First-principles data

Calculations on CdGe₂S₄ (space group No. 82) with r2SCAN+rVV10 (remark: without LO-TO splitting) yield a top zone-centre optical mode of 394 1/cm.
Calculations on ScInN₂ (space group No. 166) with PET-OMat-S+D3(BJ) (machine-learned potential) (remark: without LO-TO splitting) yield a top zone-centre optical mode of 617 1/cm.
With PET-OMAD-S (machine-learned potential), we obtain for chalcopyrite LiAlTe₂ (remark: without LO-TO splitting) a top zone-centre optical mode of 337 1/cm.
With DFT (r2SCAN), we obtain for fluorite-type LaH₂ (-0.5% biaxial strain in the (001) plane) (remark: without LO-TO splitting) a top zone-centre optical mode of 967 1/cm.